Calculated properties

orthorhombic calcium chloride in Pnnm; vdW-DF-cx; unit cell volume (6 atoms) 164.2 Å³; volume per atom 27.36 Å³
NaSc2S3 in P-3m1; DFT-r2SCAN; unit cell volume 115.3 Å³; number of formula units Z 1
ScLuO3 in R3; MACE-MPA-0 (machine-learned potential); unit cell volume (hexagonal axes) 764.0 Å³; number of atoms in the cell 60
cubic CsRbAgInF6 in F-43m; PET-MAD-S 1.6 (machine-learned potential); unit cell volume 728.7 Å³; number of atoms in the cell 40; volume per atom 18.22 Å³
cubic Co21Al2B6 in Fm-3m; DFT-r2SCAN; unit cell volume (116 atoms) 1121 Å³; volume per atom 9.660 Å³
tetragonal ordered SrSe0.5Te0.5 in P4/mmm; rev-vdW-DF2; unit cell volume 136.6 Å³; number of atoms in the cell 4
hexagonal Sr4CoN3 in P-6m2; DFT-r2SCAN; unit cell volume 194.1 Å³; number of atoms in the cell 8; volume per atom 24.26 Å³
orthorhombic BaCaBeN2 in Cmcm; DFT-PBEsol; unit cell volume (20 atoms) 342.8 Å³; volume per atom 17.14 Å³
cubic ordered Co3Si0.5Ge0.5 in Fm-3m; DFT-HSE06; unit cell volume 380.8 Å³; number of atoms in the cell 32
triclinic Cs7TlSbTe4F23 in P1; r2SCAN+rVV10; unit cell volume 785.5 Å³; number of atoms in the cell 36
Ga4Se3S in R3m; PBE+D3(BJ); unit cell volume (hexagonal axes) 567.0 Å³; number of atoms in the cell 24
PtRh in P4/mmm; DFT-PBEsol; unit cell volume (Z = 1) 28.51 Å³; volume per atom 14.26 Å³